DFT results

monoclinic HfO2 in No. 14, Si(Hf)-N(i) pair by PBE0 (remark: the host may rearrange around Si_Hf–N_i(-3); N_i(-3) can rearrange into a lower defect; the host may rearrange around N_i(-3); N_i can rearrange into a lower defect) -> pair binding energy for Si(Hf)^{0} + N(i)^{3-} -> (Si(Hf)–N(i))^{3-} (positive if bound) 1.67 eV
RaSr2MgSi2O8 in No. 164 by r2SCAN shifted to the HSE06 gap -> direct absorption onset at α = 1 μm⁻¹ 6.75 eV, calculated E_onset − Eg 0.34 eV, direct absorption onset at α = 10 μm⁻¹ 7.51 eV, linear absorption coefficient (direct transitions, 589 nm) 0.00 per μm, ideal PCE at 0.5 μm absorber thickness (direct transitions only) 0.0 %
YHBrI, v(Br)^{0} center in a sheet, cell size N_atoms = 36 by LDA -> total magnetic moment per cell 1 μB
BaAlH5 in Pna21 by r²SCAN (remark: without LO-TO splitting) -> top zone-centre optical mode 1744 1/cm